First-principles data

Calculations on Ge₄As₇N (space group R3) with r2SCAN (remark: without LO-TO splitting) yield a highest-frequency Γ mode without LO–TO splitting of 487 cm⁻¹.